Calculated properties

DFT-PBEsol gives Pt₄SeS₃O₁₆ [Imm2] (remark: doubtful: the cell isn't fully relaxed) an alloy formation enthalpy from the Cmcm parent compounds PtSeO₄ and PtSO₄ of 3.180 meV/atom.